Computed values

r²SCAN gives HfK2O3 in P63/mcm, #193 a net magnetic moment of 0.00 μB/formula unit.
r²SCAN gives LiNa2Pb in P63/mmc, #194 a net magnetic moment of 0.00 μB per formula unit.
r²SCAN predicts that Al2Fe5W in I4/mmm, #139 has a magnetic moment per formula unit of 0.00 μB.
r²SCAN gives BaSb2Te5 in P4/mmm a total spin moment per formula unit of 0.00 μB.
HSE predicts that Mn2O3 in C2/c, #15 has a magnetic moment of 0.00 μB per formula unit.
r²SCAN+rVV10 predicts that CCl2Gd4N2 in P-3m1, #164 has a net magnetic moment of 28.00 μB/formula unit.
HSE gives InSBr in P21/c a net moment of 0.00 μB/formula unit.
GGA-PBEsol predicts that Pb2RuSnO6 in P4/mmm (remark: another spin order may be lower) has a total magnetic moment of 1.14 μB per formula unit.
r²SCAN+rVV10 predicts that BiIrO5Y in P-1, #2 has a magnetic moment per formula unit of 0.00 μB.
r²SCAN predicts that As3Fe2Ge3 in C2, #5 has a net moment of 0.00 μB per formula unit.
r²SCAN predicts that Mg5Sr in P6/mmm, #191 has a magnetic moment per formula unit of 0.00 μB.
r²SCAN+rVV10 predicts that Cd3In in R-3m, #166 has a total spin moment of 0.00 μB per formula unit.
LAK predicts that FeGe2MnY in I-4m2, #119 (remark: other calculations of this phase find no net moment) has a total spin moment of 6.13 μB per formula unit.
r²SCAN+rVV10 predicts that Hg24RhSe32Zn7 in I-42m, #121 has a net magnetic moment per formula unit of 0.00 μB.
r²SCAN gives Cl4PdRb2 in I4/mmm, #139 a magnetic moment per formula unit of 0.18 μB.
r²SCAN gives Fe64PtSi63 in Pm-3m (remark: the magnetic order is undecided) a net magnetic moment of 0.30 μB per formula unit.
r²SCAN predicts that HfMgMn2 in I4/mmm, #139 has a net moment per formula unit of 0.00 μB.
GGA-PBEsol gives AgAuNi7PdSr2 in P-6m2, #187 (remark: another spin order may be lower) a total magnetic moment of 2.80 μB per formula unit.
r²SCAN predicts that Al2GaY in P4/mmm, #123 has a total spin moment of 0.00 μB per formula unit.
GGA-PBEsol gives MnFe3Co in I4mm (remark: doubtful: the cells may be in different spin or electronic states, so their differences needn't come from the stated change; another spin order may be lower) a net magnetic moment per formula unit of 9.70 μB.
r²SCAN+rVV10 predicts that BiLi in Fm-3m, #225 has a net magnetic moment of 0.00 μB per formula unit.
r²SCAN+rVV10 predicts that BaMn2Sb2 in I4/mmm, #139 (remark: in its own antiferromagnetic order) has a net magnetic moment per formula unit of 0.00 μB.
r²SCAN predicts that In3O4 in C2/c has a magnetic moment of 0.00 μB per formula unit.
r²SCAN+rVV10 gives Ag4TeS5 in P1 a magnetic moment of 0.00 μB/formula unit.